{"compound": "tetragonal Re3Tb2Si5", "space_group": "P4/mnc, #128", "method": "r²SCAN", "average volume per atom [A^3/atom]": 16.6}
{"compound": "cubic CdZn3Te4", "space_group": "P-43m, #215", "method": "LDA", "average volume per atom [A^3/atom]": 28.8}